Simulation summary

MACE-MPA-0 (machine-learned potential) gives TaNbSe5 (C2/m) a formation energy of -0.4 eV per atom. r²SCAN predicts that CaZn11Ge (C2/m) (remark: metallic, and in good metals electrons carry most of the heat) has a bulk over shear modulus of 1.80, a longitudinal sound speed of 4.42 km/s, a transverse sound speed of 2.50 km/s, a mean sound speed of 2.78 km/s, a Debye temperature of 329 K and a minimum lattice thermal conductivity of 0.83 W/(m K). r²SCAN gives NbIrZn (Cmcm) a colour CIELAB (L*) of 76, a colour CIELAB (a*) of 2, a colour CIELAB (b*) of -1 and a colour CIELAB (C*) of 2. r²SCAN+rVV10 gives MoTeSe (R3m) an elastic constant (C11) of 155 GPa, an elastic constant (C12) of 38.3 GPa, an elastic constant (C13) of 15.1 GPa, an elastic constant (C33) of 43.7 GPa, an elastic constant (C44) of 15.1 GPa and an elastic constant (C14) of 3.7 GPa. r²SCAN predicts that TiPd2 (I4/mmm) has an absorption of a small sphere in water (400 to 700 nm) of 8.0 μm²/μm³ and an absorption of a small sphere in water (700 to 1350 nm) of 5.3 μm²/μm³. r²SCAN predicts that Sc6Zn2In (Immm) has a colour CIELAB (L*) of 76, a colour CIELAB (a*) of 4, a colour CIELAB (b*) of 5 and a colour CIELAB (C*) of 6. r²SCAN predicts that ScZn12 (I4/mmm) has a rms displacement along one axis at 298 K (Sc) of 0.087 Å and a rms displacement along one axis at 298 K (Zn) of 0.104 Å. r²SCAN+SOC predicts that β-CuGaO2 (remark: The undoped crystal's own electrons and holes change the coefficient by 10 μV/K or more up to 10²⁰ per cm³ at 600 K and up to 10²¹ at 900 K, and the second set's often at heavier doping and lower temperature too. Those values, of which some even have their sign reversed, hang on the gap, and on giving electrons and holes the same relaxation time. r2SCAN usually makes a gap too narrow. HSE06 gives these bands a gap of 1.53 eV; The holes are so heavy that they may hop rather than move in bands, which the calculation assumes) has a undoped Seebeck coefficient (c, 300 K) of -791 μV/K, a undoped Seebeck coefficient (c, 600 K) of -410 μV/K and a undoped Seebeck coefficient (c, 900 K) of -290 μV/K. r²SCAN+rVV10 with HSE06 band edges gives orthorhombic AlInN2(100) [wurtzite (11-20)] covered by rhombohedral B13C2(01-12) (remark: this method failed a lab check: a barrier's change between two metals on one substrate) an electron barrier of 0.33 eV and a hole barrier of 2.18 eV. r²SCAN predicts that Ag2ZnZr2F14 (C2/m) has a quadrupole coupling size (Zn) of 4.53 MHz and a highest NQR line (Zn) of 1.24 MHz. r²SCAN+rVV10 predicts that an electron trapped by its own lattice distortion in YSbS3 (P2_1/m) (remark: no self-trapped carrier was found) has a trapping energy of 0.00 eV. r²SCAN gives a dilute As impurity in cubic TiC (remark: it replaces C; with a chemical potential of -0.93 eV for the replaced atom) a heat of solution from its element of 1.43 eV.